Computed values

Within PBEsol, Nb2MoO6 (P-31c) is found to have a unit cell volume of 201.0 Å³ and a number of atoms in the cell of 18.